Q: What does DFT (r2SCAN) give for Sn<sub>2</sub>CoLa<sub>6</sub> (space group Fm-3m)?
A: The hull distance is 10 meV per atom, the cohesive energy is 4.39 eV per atom, the total density of states (TDOS) at E<sub>F</sub> is 0.63 per eV per atom, the bare Sommerfeld coefficient is 13.41 mJ/(mol K²), the ρ<sub>calc</sub> is 6.73 g/cm^3 and the heat of formation with spin-orbit effects included is -0.517 eV per atom.

Task: estimate the r²SCAN+rVV10, harmonic, at constant volume result for Hg2CdTe2Se (space group Cmc21).
Answer: harmonic heat capacity at 298 K by r2SCAN 146.4 J/(mol K)

Task: estimate the DFT (r2SCAN) result for Au<sub>6</sub>PdBa<sub>12</sub> (space group R-3).
Answer: hull distance 21 meV per atom, cohesive energy 3.16 eV per atom, total density of states (TDOS) at E<sub>F</sub> 0.79 per eV per atom, bare Sommerfeld coefficient 35.5 mJ/(mol K²), ρ<sub>calc</sub> 5.89 g/cm^3 and heat of formation with spin-orbit effects included -0.572 eV per atom

Task: estimate the DFT (r2SCAN) result for cubic SrF<sub>2</sub> (relaxed from Pnma).
Answer: average linear CTE at 300 K 16.42 ppm/K, macroscopic Grüneisen parameter at 300 K 1.611 and molar heat capacity at constant pressure and 300 K 69.27 J/(mol K)
When SrF2 (Fm-3m) is measured, the linear thermal expansion coefficient is 18.1 10⁻⁶/K (fluorite, single crystal), the Grüneisen parameter is 1.62 (298 K, from thermal expansion, thermal and elastic data) and the heat capacity is 69.9 J/(mol K) (polycrystal, cast).

Q: What does DFT (r2SCAN) give for Ga<sub>9</sub>Ca<sub>5</sub> (space group Cmcm)?
A: The hull distance is 8 meV per atom, the cohesive energy is 3.15 eV per atom, the total density of states (TDOS) at E<sub>F</sub> is 0.22 per eV per atom, the bare Sommerfeld coefficient is 7.3 mJ/(mol K²) and the ρ<sub>calc</sub> is 4.54 g/cm^3.

Task: estimate the PBEsol+DMFT result for ScTi2Zn6 (space group P6/mmm).
Answer: Sommerfeld constant 26.361 mJ/(mol K²)

Q: What does a learned potential, harmonic, at constant volume, without any electrons' part, on a structure that the potential relaxed and DFT didn't give for ordered Hf<sub>0.75</sub>Zr<sub>0.25</sub>C (space group Pm-3m) (element: Hf)?
A: The lattice specific heat C<sub>v</sub> at 298 K (harmonic phonons, ML potential) is 37.2 J/(mol K).

Task: estimate the PBEsol+DMFT result for PtCoY<sub>2</sub>C (space group P4/mmm).
Answer: Sommerfeld constant 7.080 mJ/(mol K²)

Task: estimate the DFT (r2SCAN) result for Sn<sub>2</sub>NiLa<sub>3</sub> (space group Pnma).
Answer: hull distance 24 meV per atom, cohesive energy 4.59 eV per atom, total density of states (TDOS) at E<sub>F</sub> 0.37 per eV per atom, bare Sommerfeld coefficient 5.22 mJ/(mol K²), ρ<sub>calc</sub> 6.59 g/cm^3 and heat of formation with spin-orbit effects included -0.762 eV per atom

Task: estimate the DFT (r2SCAN) result for SnZnLa (space group P6<sub>3</sub>/mmc).
Answer: vibrational contribution to the entropy at 50 K 17.4 J/(mol K), vibrational contribution to the entropy at 100 K 50.4 J/(mol K), vibrational contribution to the entropy at 200 K 95.7 J/(mol K), vibrational contribution to the entropy at 298 K 124.5 J/(mol K), vibrational contribution to the entropy at 600 K 175.8 J/(mol K) and vibrational contribution to the entropy at 1000 K 213.9 J/(mol K)

Task: estimate the PBEsol+DMFT result for PtTi<sub>3</sub>B<sub>4</sub> (space group Pmmm).
Answer: Sommerfeld constant 5.768 mJ/(mol K²)

Task: estimate the DFT (r2SCAN) result for BiSrO<sub>2</sub>Cl (space group Cmcm).
Answer: constant-volume heat capacity (Cv, 50 K) 36.5 J/(mol K), constant-volume heat capacity (Cv, 100 K) 66.5 J/(mol K), constant-volume heat capacity (Cv, 200 K) 96.0 J/(mol K), constant-volume heat capacity (Cv, 298 K) 109.0 J/(mol K), constant-volume heat capacity (Cv, 600 K) 120.0 J/(mol K) and constant-volume heat capacity (Cv, 1000 K) 123.0 J/(mol K)

Q: What does PET-OMAD-S (machine-learned potential) give for RuMo (space group Pmma)?
A: The minimum optical phonon frequency ω<sub>min</sub> at the Γ point (imaginary modes negative) is 119.3 cm-1, the average linear CTE at 300 K is 8.399 ppm/K, the macroscopic Grüneisen parameter at 300 K is 2.630, the molar heat capacity at constant pressure and 300 K is 48.10 J/(mol K) and the S at 298.15 K is 64.64 J/(mol K).

Task: estimate the DFT (r2SCAN) result for L12 FePd3 (space group Pm-3m).
Answer: hull distance 2 meV per atom, cohesive energy 4.40 eV per atom, total density of states (TDOS) at E<sub>F</sub> 0.46 per eV per atom, bare Sommerfeld coefficient 4.32 mJ/(mol K²) and ρ<sub>calc</sub> 10.83 g/cm^3
When it is measured, the Sommerfeld coefficient is 32.68 mJ/(mol K²) (atomically ordered alloy).

Task: estimate the DFT (r2SCAN) result for In<sub>2</sub>Nb<sub>2</sub>Ti<sub>3</sub> (space group C2/m).
Answer: hull distance 51 meV per atom, cohesive energy 4.68 eV per atom, total density of states (TDOS) at E<sub>F</sub> 0.59 per eV per atom, bare Sommerfeld coefficient 9.73 mJ/(mol K²) and ρ<sub>calc</sub> 7.16 g/cm^3

Task: estimate the PBEsol+DMFT result for TiTa4 (space group R-3m) (-1.2% biaxial strain in the (0001) plane).
Answer: Sommerfeld constant 19.730 mJ/(mol K²)

Q: What does DFT (r2SCAN) give for CdPd<sub>2</sub>Dy<sub>2</sub> (space group P4/mbm)?
A: The vibrational contribution to the entropy at 50 K is 43.5 J/(mol K), the vibrational contribution to the entropy at 100 K is 107.5 J/(mol K), the vibrational contribution to the entropy at 200 K is 187.0 J/(mol K), the vibrational contribution to the entropy at 298 K is 235.5 J/(mol K), the vibrational contribution to the entropy at 600 K is 322.0 J/(mol K) and the vibrational contribution to the entropy at 1000 K is 385.5 J/(mol K).

Task: estimate the DFT (r2SCAN) result for AlNi<sub>4</sub>Zr<sub>5</sub> (space group P4/m).
Answer: hull distance 15 meV per atom, cohesive energy 5.53 eV per atom, total density of states (TDOS) at E<sub>F</sub> 0.59 per eV per atom, bare Sommerfeld coefficient 14.0 mJ/(mol K²) and ρ<sub>calc</sub> 7.01 g/cm^3

Q: What does PBEsol+DMFT give for Sn<sub>2</sub>Co<sub>4</sub>LuLa<sub>3</sub> (space group Amm2) (under an applied pressure of 1.5 GPa)?
A: The Sommerfeld constant is 32.65 mJ/(mol K²).

Task: estimate the DFT (r2SCAN) result for La2PdPtSn4 (space group Amm2).
Answer: hull distance 8 meV per atom, cohesive energy 4.73 eV per atom, total density of states (TDOS) at E<sub>F</sub> 0.42 per eV per atom, bare Sommerfeld coefficient 7.84 mJ/(mol K²), ρ<sub>calc</sub> 8.62 g/cm^3 and heat of formation with spin-orbit effects included -0.885 eV per atom

Task: estimate the r²SCAN+rVV10, quasi-harmonic to first order, at constant pressure, with the electrons' part, if any result for In<sub>2</sub>CdGeAs<sub>4</sub> (space group I-42m).
Answer: r2SCAN isobaric heat capacity at 300 K 189.6 J/(mol K)

Task: estimate the r²SCAN+rVV10 result for WVTe<sub>4</sub> (space group Cm).
Answer: hull distance 96 meV per atom, cohesive energy 4.13 eV per atom, total density of states (TDOS) at E<sub>F</sub> 0.30 per eV per atom, bare Sommerfeld coefficient 4.20 mJ/(mol K²), ρ<sub>calc</sub> 8.25 g/cm^3 and heat of formation with spin-orbit effects included -0.224 eV per atom

Q: What does PET-OMat, harmonic, on a structure that the potential relaxed and DFT didn't give for PdNiBa<sub>2</sub>O<sub>5</sub> (space group P-1)?
A: The first phononic band gap edge ratio from a machine-learned interatomic potential (upper/lower, 1 when there is no gap) is 1.06, the ZPE (MLIP) is 53.5 meV per atom and the MLIP vibrational entropy S<sub>vib</sub> at 298 K is 225.9 J/(mol K).

Q: What does r²SCAN+U give for Sr3CaCoO6 (space group R-3c)?
A: The vibrational contribution to the entropy at 50 K is 12 J/(mol K), the vibrational contribution to the entropy at 100 K is 55 J/(mol K), the vibrational contribution to the entropy at 200 K is 153 J/(mol K), the vibrational contribution to the entropy at 298 K is 235 J/(mol K), the vibrational contribution to the entropy at 600 K is 408 J/(mol K) and the vibrational contribution to the entropy at 1000 K is 543 J/(mol K).

Task: estimate the r²SCAN+rVV10 result for Ti<sub>2</sub>AsTe<sub>6</sub> (space group C2/m).
Answer: hull distance 47 meV per atom, cohesive energy 3.61 eV per atom, total density of states (TDOS) at E<sub>F</sub> 0.35 per eV per atom, bare Sommerfeld coefficient 7.38 mJ/(mol K²), ρ<sub>calc</sub> 6.01 g/cm^3 and heat of formation with spin-orbit effects included -0.511 eV per atom

Task: estimate the DFT (r2SCAN) result for Pd<sub>6</sub>FeNb (space group P4/mmm).
Answer: hull distance 0.0 meV per atom, cohesive energy 4.77 eV per atom, total density of states (TDOS) at E<sub>F</sub> 0.32 per eV per atom, bare Sommerfeld coefficient 6.08 mJ/(mol K²) and ρ<sub>calc</sub> 11 g/cm^3

Task: estimate the DFT (r2SCAN) result for Ti2GeN (space group R-3m).
Answer: hull distance 107 meV per atom, cohesive energy 5.72 eV per atom, total density of states (TDOS) at E<sub>F</sub> 0.55 per eV per atom, bare Sommerfeld coefficient 5.20 mJ/(mol K²) and ρ<sub>calc</sub> 5.85 g/cm^3

Task: estimate the DFT (r2SCAN) result for Al<sub>12</sub>Pd<sub>6</sub>Ca (space group R-3m).
Answer: hull distance 103 meV per atom, cohesive energy 4.29 eV per atom, total density of states (TDOS) at E<sub>F</sub> 0.22 per eV per atom, bare Sommerfeld coefficient 9.7 mJ/(mol K²) and ρ<sub>calc</sub> 5.16 g/cm^3

Task: estimate the r²SCAN+rVV10 result for Ti<sub>3</sub>Te<sub>5</sub> (space group P-1).
Answer: hull distance 9 meV per atom, cohesive energy 4.26 eV per atom, total density of states (TDOS) at E<sub>F</sub> 0.48 per eV per atom, bare Sommerfeld coefficient 9.12 mJ/(mol K²), ρ<sub>calc</sub> 6.26 g/cm^3 and heat of formation with spin-orbit effects included -0.845 eV per atom

Task: estimate the PBEsol+DMFT result for Ir<sub>4</sub>Mn<sub>3</sub> (space group I4/mmm).
Answer: Sommerfeld constant 35.406 mJ/(mol K²)

Q: What does DFT (r2SCAN) give for La4Rh2Ir (space group Fdd2)?
A: The hull distance is 46 meV per atom, the cohesive energy is 5.53 eV per atom, the total density of states (TDOS) at E<sub>F</sub> is 0.62 per eV per atom, the bare Sommerfeld coefficient is 10.22 mJ/(mol K²), the ρ<sub>calc</sub> is 7.91 g/cm^3 and the heat of formation with spin-orbit effects included is -0.697 eV per atom.

Task: estimate the PBEsol+DMFT result for ZrRu<sub>2</sub>Ge (space group P4/mmm).
Answer: Sommerfeld constant 2.196 mJ/(mol K²)